DFT results

1. BaAgTeSe3 (space group P21/m, monoclinic): r2SCAN+rVV10 mean Bader atomic volume of silver 20.7 Å^3, mean Bader atomic volume of barium 27.4 Å^3, mean Bader atomic volume of tellurium 26.2 Å^3, mean Bader atomic volume of selenium 31.0 Å^3
2. PbCd3Se3Te (space group Pmm2), -1.5% biaxial strain in the (010) plane: r²SCAN V/N 33 Å³/atom
3. amorphous Te-Sb-Se-In (25 at.% Sb, 16 at.% Se and 10 at.% In, balance Te): r2SCAN with HSE06's shift (remark: a learned potential made the glass) n(1550 nm) 4.402
4. LiCrCl4 (space group Imma): HSE06 calculated minimum vertical gap between the valence and conduction bands 3.51 eV